Simulation summary

GGA-PBEsol predicts that Mo6Ti in Fmmm, #69 has a DOS near E_F (about ±0.2 eV) of 0.707 states/eV per atom, an arithmetic mean of the Voigt and Reuss shear moduli of 105.0 GPa, a Young's modulus E in the Hill approximation of 276.3 GPa, a ν (Hill average) of 0.316, a polycrystalline longitudinal sound velocity of 6.359 km s⁻¹ and a polycrystalline transverse sound velocity of 3.300 km s⁻¹.
GGA-PBEsol gives Rh3ScB2 in P6/mmm, #191 ([0001]–[1-100] shear strain: +3%) a DOS near E_F (about ±0.2 eV) of 0.435 states/eV per atom, a total energy per atom referenced to zero strain of 4.057 meV/atom and a shear component of the stress tensor of 3.495 GPa.
HISS gives Ga2AlMo3Sb3 in Fmm2, #42 (-0.8% isotropic strain within the (100) plane) a DOS near E_F (about ±0.2 eV) of 0.042 states/eV per atom, a total energy per atom referenced to zero strain of 2.902 meV/atom and an avg. in-plane stress (+ = tension) of -3.544 GPa.
WC+SOC gives PtRuTi in P63/mmc, #194 a DOS near E_F (about ±0.2 eV) of 0.600 states/eV per atom.
HISS gives MgGa5 in R32 a DOS near E_F (about ±0.2 eV) of 0.326 states/eV per atom.
r2SCAN meta-GGA predicts that shandite-type In2Rh3S2 has a DOS near E_F (about ±0.2 eV) of 0.433 states/eV per atom.
optPBE-vdW predicts that zincblende VS has a DOS near E_F (about ±0.2 eV) of 0.542 states/eV per atom, a mean Fermi speed of 4.006 10⁵ m/s, a spin polarization near the Fermi level of -7.11 % and a largest on-site spin moment of 2.023 μB.
HSEsol predicts that Ni2PtCo5 in I4/mmm, #139 (remark: doubtful: the run may have ended in a false, metastable or unconverged electronic or spin state) has a DOS near E_F (about ±0.2 eV) of 0.312 states/eV per atom, a spin polarization near the Fermi level of -27.88 % and a largest on-site spin moment of 2.164 μB.
DFT-LDA predicts that Pb2Pt in Fm-3m, #225 has a DOS near E_F (about ±0.2 eV) of 0.510 states/eV per atom, a mean Fermi speed of 8.649 10⁵ m/s, an arithmetic mean of the Voigt and Reuss shear moduli of 15.65 GPa, a Young's modulus E in the Hill approximation of 44.41 GPa, an elastic modulus C11 of 131.2 GPa and an elastic modulus C12 of 70.29 GPa.
r2SCAN meta-GGA predicts that SnHfSe4 in C2/m, #12 (cell parameters taken from HfSnS4) has a DOS near E_F (about ±0.2 eV) of 0.145 states/eV per atom.
WC+SOC gives AlMo in Cmmm, #65 (cell parameters taken from NbAl) a DOS near E_F (about ±0.2 eV) of 0.867 states/eV per atom and a mean Fermi speed of 5.385 10⁵ m/s.
optPBE-vdW gives GeSe2 in P63mc, #186 (-1.5% isotropic strain within the (0001) plane) a DOS near E_F (about ±0.2 eV) of 0.335 states/eV per atom, a total energy per atom referenced to zero strain of 4.771 meV/atom and an avg. in-plane stress (+ = tension) of -2.029 GPa.
rev-vdW-DF2 gives Ba2Y2Bi2S in I4/mmm a DOS near E_F (about ±0.2 eV) of 1.074 states/eV per atom.
vdW-DF3-opt2 gives the (1 0 0) face of Cu2Nb in I4/mmm, #139 (6.8 Å slab) a DOS near E_F (about ±0.2 eV) of 0.816 states/eV per atom.
r2SCAN meta-GGA predicts that CuRu2Co in P4/mmm, #123 has a DOS near E_F (about ±0.2 eV) of 1.165 states/eV per atom, a mean Fermi speed of 3.346 10⁵ m/s, a spin polarization near the Fermi level of 13.58 %, an arithmetic mean of the Voigt and Reuss shear moduli of 87.28 GPa, a Young's modulus E in the Hill approximation of 228.9 GPa and an elastic modulus C11 of 291.6 GPa.
GGA-PBEsol gives Sn2Si4GeC in Pm (at 4.5 GPa) a DOS near E_F (about ±0.2 eV) of 0.137 states/eV per atom.
WC predicts that Ru3Nb in I4/mmm, #139 has a DOS near E_F (about ±0.2 eV) of 1.074 states/eV per atom and a mean Fermi speed of 4.417 10⁵ m/s.
SG4 predicts that the (010) surface of TiAl2 in Pmmn (7.5 Å film) has a DOS near E_F (about ±0.2 eV) of 0.792 states/eV per atom.
BLYP predicts that NiPdPt2Si4 in Pm, #6 has a DOS near E_F (about ±0.2 eV) of 0.316 states/eV per atom.
MN15-L gives δ′-NbN in P63/mmc a DOS near E_F (about ±0.2 eV) of 0.186 states/eV per atom and a mean Fermi speed of 4.697 10⁵ m/s.
optB88-vdW predicts that LaCuAgGe2 in I-4m2 has a DOS near E_F (about ±0.2 eV) of 0.274 states/eV per atom.
DFT-LDA gives SnGe3C2 in P3m1, #156 (ε_biax = +1.6% in the (0001) plane, all other strains zero) a DOS near E_F (about ±0.2 eV) of 0.112 states/eV per atom.
OFR2 predicts that AlRu5Ti4 in P4/mmm, #123 (uniaxial strain ∥ [100]: -1.2%) has a DOS near E_F (about ±0.2 eV) of 0.239 states/eV per atom.
GGA-PBEsol gives Cu2CdPbS2Se2 in C2 (on the lattice of Cu2CdGeS2Se2) a DOS near E_F (about ±0.2 eV) of 0.152 states/eV per atom.